First-principles data

antimonene/SnS2 bilayer / r2SCAN+rVV10 with HSE06 band edges (remark: unreliable, as it has next to no gap; this method failed a lab check: barrier for holes) / hole barrier from the lower sheet into the upper -2.43 eV
WSe2/MoSSe bilayer / r2SCAN+rVV10 with HSE06 band edges (remark: this method failed a lab check: barrier for holes) / hole barrier from the lower sheet into the upper -0.340 eV
PtSeS/WTe2 bilayer / r2SCAN+rVV10 with HSE06 band edges (remark: unreliable, as it has next to no gap; this method failed a lab check: barrier for holes) / hole barrier from the lower sheet into the upper 1.79 eV
MoTe2/WSeTe bilayer / r2SCAN+rVV10 with HSE06 band edges (remark: this method failed a lab check: barrier for holes) / hole barrier from the lower sheet into the upper 0.371 eV